Simulation summary

SrIn2O4 in Fd-3m, no. 227; SOGGA11; cell volume (Z = 8) 887.9 Å³
LiZr31Ga16 in Fmm2, no. 42; DFT (r2SCAN); cell volume 3901 Å³; number of formula units Z 4
HTaO3 in R-3, no. 148; MACE-MPA-0 (machine-learned potential); cell volume (hexagonal axes) 349.8 Å³; number of atoms in the cell 30
Be2Hg3SSe4 in R3m; BEEF-vdW; cell volume (hexagonal axes) 742.4 Å³; number of formula units Z 3
Ca3Mg2Al4Si4P2 in C2/m, no. 12; DFT (r2SCAN); cell volume (Z = 2) 639.9 Å³; volume per atom 21.33 Å³
rutile HfO2 in P42/mnm, no. 136; DFT (r2SCAN); cell volume (Z = 2) 74.30 Å³
Cs2Cd2SnTe4 in C2/m, no. 12; PBEsol+U; cell volume (18 atoms) 663.6 Å³
Ba3NAs in Pm-3m; DFT (r2SCAN); cell volume 158.5 Å³; number of atoms in the cell 5
hcp Pb; optB88-vdW; cell volume 65.43 Å³; number of atoms in the cell 2
GeSiN2O in Cc; PET-OMat-S (machine-learned potential); cell volume (Z = 4) 263.1 Å³
Pt2Nb14N13 in R-3m, no. 166; DFT (r2SCAN); cell volume (hexagonal axes) 992.7 Å³; number of formula units Z 3
Ca8Ta11SbO38 in P2, no. 3; r²SCANh; cell volume 790.5 Å³; number of formula units Z 1
Ge3NbN5 in P-3m1; DFT (r2SCAN); cell volume (Z = 2) 221.9 Å³; volume per atom 12.33 Å³
Ca2NiSi2 in Cmcm, no. 63; DFT (r2SCAN); cell volume 425.0 Å³; number of formula units Z 4
ScCo4In in F-43m; revTPSS; cell volume (Z = 4) 315.6 Å³
CaPdGa2Si in C2, no. 5; DFT (r2SCAN); cell volume (10 atoms) 181.9 Å³
Hf2V2SiGe in Cmcm; DFT (PBEsol); cell volume (24 atoms) 379.9 Å³
Ta3Ir4Al in P4/mmm, no. 123; TM; cell volume 120.9 Å³; number of atoms in the cell 8; volume per atom 15.12 Å³
Ti2ON in P4/mmm, no. 123; DFT (r2SCAN); cell volume 38.40 Å³; number of formula units Z 1; volume per atom 9.600 Å³
Mg2Mo3O8 in C2/m; hybrid DFT (HSE06); cell volume (Z = 2) 280.4 Å³
diamond cubic Si in Fd-3m, no. 227; DFT (PBEsol); cell volume (8 atoms) 161.0 Å³; volume per atom 20.13 Å³
La3Al2Ge4 in C2/m; PET-OMAD-S (machine-learned potential); cell volume 405.6 Å³; number of formula units Z 2
Ru3Cu3Al2 in R-3m, no. 166; DFT (r2SCAN); cell volume (hexagonal axes) 307.5 Å³; number of formula units Z 3; volume per atom 12.81 Å³
Pt8Sn in I4/mmm, no. 139; SevenNet-l3i5 (machine-learned potential); cell volume 292.5 Å³; number of atoms in the cell 18
C2H6Zn in P21/c, no. 14; SevenNet-l3i5+D3(BJ) (machine-learned potential) (remark: doubtful: it relaxed to a cell whose proportions differ from the given one's by over 8%); cell volume 351.7 Å³; number of atoms in the cell 36
Ba2Si in Fm-3m, no. 225; hybrid DFT (HSE06); cell volume (Z = 4) 511.4 Å³
Li2BaGa2 in I4/mmm; PET-OMAD-S (machine-learned potential); cell volume 232.4 Å³; number of atoms in the cell 10
Au2Nb4N3 in R-3m, no. 166; DFT (r2SCAN); cell volume (hexagonal axes, 27 atoms) 353.7 Å³
SrMg2PtPb in Fmm2, no. 42; DFT (r2SCAN); cell volume (20 atoms) 504.7 Å³
Ti2Al in Immm; PET-OMAD-S (machine-learned potential); cell volume (6 atoms) 97.55 Å³
K3FeO2 in P42/mnm, no. 136; DFT (r2SCAN); cell volume 266.3 Å³; number of formula units Z 2
LaAl3C3 in P63/mmc, no. 194; PET-MAD-S 1.6 (machine-learned potential); cell volume 188.1 Å³; number of atoms in the cell 14; volume per atom 13.44 Å³